Calculated properties

Q: What does r2SCAN+rVV10 give for ZnTe(100) covered by NdSe(100)?
A: The minimum distance across the interface d_min is 3.04 Å and the interface dipole Δ is -1.56 eV.

Task: estimate the r2SCAN shifted to the HSE06 gap result for monoclinic CaZnAs in C2/m, #12.
Answer: index of refraction at 589 nm for light polarized 6° from the c-axis 3.95, refractive index at 589 nm nearly normal to the bc plane 4.38 and refractive index at 589 nm for light polarized along b 4.67

Task: estimate the PBEsol result for a neutral Sr interstitial in Sr2Mg5In3 in P-4m2 (30-atom cell).
Answer: DOS near E_F (about ±0.4 eV) 0.444 states/eV per atom

Q: What does r2SCAN give for hexagonal NbRhIn in P6_3/mmc, #194?
A: The Bader volume averaged over Nb sites is 15.3 Å3, the Bader volume averaged over Rh sites is 19.2 Å3 and the Bader volume averaged over In sites is 16.6 Å3.

Q: What does r2SCAN+rVV10 with HSE06 band edges give for the Bi2O2Te(112)/InGaO3(0001) heterojunction?
A: The valence-band offset (Bi2O2Te minus InGaO3) is 3.61 eV.

Q: What does r2SCAN + SOC give for monoclinic RhSnTe in P2_1/c, #14 (remark: The undoped crystal's own electrons and holes change the coefficient by 10 μV/K or more up to 10¹⁸ per cm³ at 300 K, up to 10¹⁹ at 600 K and up to 10²⁰ at 900 K, and the second set's often at heavier doping and lower temperature too. Those values hang on the gap, and on giving electrons and holes the same relaxation time. r2SCAN usually makes a gap too narrow. HSE06 gives these bands a gap of 0.49 eV)?
A: The σ/τ (no doping, third principal direction, T = 300 K) is 0.013 ×10¹⁸ per Ω m s, the σ/τ (no doping, third principal direction, T = 600 K) is 0.50 ×10¹⁸ per Ω m s and the σ/τ (no doping, third principal direction, T = 900 K) is 2.5 ×10¹⁸ per Ω m s.

Task: estimate the r2SCAN with HSE06's shift result for a-(Ti0.56Zr0.44)O2 (remark: a learned potential made the glass).
Answer: theoretical Tauc optical gap 4.119 eV and index of refraction (n) for 633 nm light 2.351

Task: estimate the r2SCAN with HSE06 band edges result for substitutional Al on the Ge site (AlGe) in orthorhombic Ti3GeO8 in C222, #21 (in the growth that favours it most).
Answer: formation energy in the -1 charge state with the Fermi level at the valence band maximum 2.40 eV